DFT results

Calculations on Gd(IO3)3 in P21/c with DFT-r2SCAN yield an electron DOS mass m_de of 5.8 m_e, a N_c at 300 K of 3.5e+20 per cm³, a gap to the next-higher conduction band in the same spin channel of 0.00 eV, a spin splitting between the conduction band edges of 0.02 eV, an effective hole mass of 3.2 m_e and a m*_DOS,h of 2.1 m_e. Calculations on ordered In0.125Ga0.875Sb in F-43m (600 K) with r²SCAN+rVV10 yield a median MFP of heat-carrying phonons of 130 nm, a κ-weighted median phonon speed of 2.2 km s⁻¹ and a median lifetime of heat-carrying phonons of 73 ps. Calculations on the Mg-Pd-Ag compound Mg2Pd4Ag3 in C2/m with DFT-r2SCAN yield a C44 of 55.1 GPa, a C55 of 34.7 GPa, a C66 of 60.5 GPa, a C15 of 20.3 GPa, a C25 of -2.4 GPa and a C35 of -19.1 GPa. With HSE06+BSE, we obtain for K2PdH6 in Fm-3m an energy of the first bright exciton of 3.799 eV and a refractive index at 589 nm including excitonic effects of 2.008.